Computed values

r2SCAN+rVV10 run on trigonal N1 W2 [P-31m, No. 162] finished: cell volume V (Z = 3) = 109.6 Å³, volume per atom = 12.18 Å³
WC run on tetragonal H1 N1 Sr1 [I4mm, No. 107] finished: cell volume V (Z = 2) = 83.94 Å³
MACE-MPA-0 (machine-learned potential) run on cubic Cd1 Cr4 Fe1 S8 [F-43m, No. 216] (remark: not the ground state) finished: cell volume V (56 atoms) = 1046 Å³
PET-OMat-S (machine-learned potential) run on tetragonal Al5 Co1 Nb1 Ti1 [P4/mmm, No. 123] finished: cell volume V (Z = 1) = 122.4 Å³